Calculated properties

ordered Cd0.6Hg0.4Se0.2Te0.8 (space group R3m) by HSE06 => unit cell volume (hexagonal axes, 30 atoms) 1022 Å³
hexagonal cadmium(II) telluride by Stillinger-Weber (force field) => unit cell volume (4 atoms) 135.9 Å³
Hf-Rh-Pt-Au compound HfRhPtAu (space group I-4m2) by r²SCAN => unit cell volume 130.9 Å³, number of formula units Z 2
Mg-Ir-Zn compound Mg2Ir2Zn3 (space group C2/m) by r²SCAN => unit cell volume (14 atoms) 205.2 Å³
scandium tantalum carbide Sc4TaC4 (space group C2/m) by PBEsol => unit cell volume 480.2 Å³, number of formula units Z 4
Sr3PtAl2InPb2 (space group Amm2) by r²SCAN => unit cell volume (Z = 2) 483.4 Å³
Sr-Pt-Zn compound SrPtZn2 (space group Cmcm) by r²SCAN => unit cell volume 345.3 Å³, number of atoms in the cell 16, volume per atom 21.58 Å³
calcium magnesium selenide CaMgSe2 (space group P4/mmm) by PBEsol => unit cell volume 91.60 Å³, number of formula units Z 1
Ba-Sr-Ga-Al compound BaSrGa2Al2 (space group P4mm) by LDA => unit cell volume 149.4 Å³, number of formula units Z 1, volume per atom 24.89 Å³
VTaNbC3 (space group I4mm) by LAK => unit cell volume 130.5 Å³, number of atoms in the cell 12
cesium cadmium telluride Cs2Cd2Te3 (space group C2/c) by r²SCAN => unit cell volume 2350 Å³, number of formula units Z 8
C16H10ZnN4O2 (space group P-1) by r²SCAN+D3(BJ) => unit cell volume 320.8 Å³, number of atoms in the cell 33
yttrium zirconium boride Y3ZrB8 (space group P6/mmm) by PBE => unit cell volume (12 atoms) 139.2 Å³
Au-Ag-Pb compound AuAg2Pb2 (space group Cmce) by PBEsol => unit cell volume 444.2 Å³, number of atoms in the cell 20
lanthanum hafnium phosphide LaHfP2 (space group R-3m) by HSE06 => unit cell volume (hexagonal axes, Z = 3) 262.6 Å³
SrAs4O6Br2 (space group I4/mmm) by rVV10 => unit cell volume (Z = 2) 424.8 Å³, volume per atom 16.34 Å³